Calculated properties

Formula & Space group & System & Method & Result \\
\hline
nickel & Fm-3m & temp. 300 K & r2SCAN & frequency below which heat is carried (50%) 173 cm-1; frequency below which heat is carried (90%) 234 cm-1 \\
BiRuY4 & C2/c & - & r2SCAN & field gradient Vzz (Ru) -10.1 ×10²¹ V/m²; field gradient's asymmetry (Ru) 0.12; quadrupole coupling size (Ru) 112 MHz; highest NQR line (Ru) 33.5 MHz; field gradient Vzz (Bi) 29.1 ×10²¹ V/m²; field gradient's asymmetry (Bi) 0.14 \\
Br4CsHgTl & P2_1/m & - & r²SCAN+rVV10 & electrons per atom (filled shells, Cs 5p) 6.0; band centre from the valence band top (filled shells, Cs 5p) -6.94 eV; electrons per atom (filled shells, Tl 6s) 2.0; band centre from the valence band top (filled shells, Tl 6s) -3.31 eV; electrons per atom (filled shells, Tl 6p) 0.8; electrons per atom (filled shells, Hg 5d) 10 \\
Ac4O9 & R3c & treated as non-magnetic & HSE06 & formation energy -2.49 eV per atom \\